{"formula": "Ge0.881Si0.119O2", "sg": "P4_2/mnm", "case": "randomly mixed alloy", "xc": "HSE06 hybrid DFT", "calculated band gap with spin-orbit coupling [eV]": 4.04, "calculated gap bowing [eV]": 1.59}
{"formula": "BaCuZnSn2", "sg": "I-4m2", "xc": "r2SCAN meta-GGA", "calculated band gap with spin-orbit coupling [eV]": 0.00}